DFT results

Compound & Space group & Method & Result \\
\hline
NaPb$_2$PdF$_{11}$ & P1 & r2SCAN & conventional cell volume 222.3 Å³; number of atoms in the cell 15 \\
Ba$_2$C$_2$Br & C2/c & vdW-DF-cx & unit cell volume (20 atoms) 530.4 Å³ \\
SrPbSnTiO$_6$ & P4mm & MACE-MPA-0 (machine-learned potential) & volume of the unit cell (10 atoms) 132.7 Å³; volume per atom 13.27 Å³ \\
NaNi$_3$O$_6$ & P$\bar{3}$1m & r2SCAN & cell volume 115.7 Å³; number of atoms in the cell 10 \\
Mo$_2$AsP$_2$ & Cm & r2SCAN & unit cell volume 326.3 Å³; number of formula units Z 4 \\
Li2Co12Ni7 & P-6 & r2SCAN & conventional cell volume (42 atoms) 445.6 Å³ \\
Ta$_2$AuAl & Cmm2 & TM & cell volume V (8 atoms) 134.8 Å³ \\
Ca$_2$LaTaO$_6$ & P2$_1$ & r2SCAN & volume of the unit cell (20 atoms) 272.8 Å³; volume per atom 13.64 Å³ \\
Hf$_3$Ir$_2$RhAl$_3$ & P$\bar{6}$2m & MACE-MPA-0 (machine-learned potential) & unit cell volume 153.4 Å³; number of formula units Z 1 \\
In$_4$P$_3$Sb & P$\bar{4}$3m & PET-OMat-S+D3(BJ) (machine-learned potential) & unit-cell volume 222.3 Å³; number of formula units Z 1; volume per atom 27.79 Å³ \\
CaLaMnNbO$_6$ & Pc & r2SCAN+U & volume of the conventional unit cell (20 atoms) 276.0 Å³ \\
Tl3SbS4 & I-43m & PBE & cell volume V (Z = 2) 490.6 Å³ \\
Tm$_2$FeGe$_3$ & Pnma & PBE & volume of the unit cell 453.1 Å³; number of atoms in the cell 24 \\
Co2 Ga1 Na1 Se4 & I$\bar{4}$2m, No. 121 & r2SCAN & cell volume (16 atoms) 381.4 Å³ \\
Sc2FeSi2 & C2/m & r2SCAN & cell volume (20 atoms) 329.2 Å³; volume per atom 16.46 Å³ \\
SbB$_3$N$_4$ & Pmm2 & PBE+D3(BJ) & cell volume V (Z = 1) 104.8 Å³ \\
Cs$_6$OS$_2$ & P$\bar{3}$m1 & MACE-MPA-0 (machine-learned potential) & volume of the unit cell 333.5 Å³; number of atoms in the cell 9 \\
C4H15B11Br6Ge & P-1 & r2SCAN+D3(BJ) & unit cell volume 982.0 Å³; number of atoms in the cell 74 \\
InSb$_2$Se & C2/m & rev-vdW-DF2 & conventional cell volume 469.8 Å³; number of formula units Z 4 \\
ordered Ba$_{1.75}$Ca$_{0.25}$Ti$_5$O$_9$ & P1 & r2SCAN+U & unit cell volume (64 atoms) 793.0 Å³; volume per atom 12.39 Å³ \\
In$_7$P$_3$Sb$_4$ & Imm2 & PBE & volume of the unit cell 893.8 Å³; number of formula units Z 2 \\
BaPdLiGa & R3m & LDA & unit cell volume (hexagonal axes, Z = 3) 272.9 Å³ \\
ordered Sn$_{0.75}$Si$_{0.25}$Se$_2$ & Pmmm & PBE & unit cell volume (12 atoms) 326.6 Å³ \\
TiW & I4/mmm & r2SCAN & conventional cell volume (16 atoms) 258.2 Å³ \\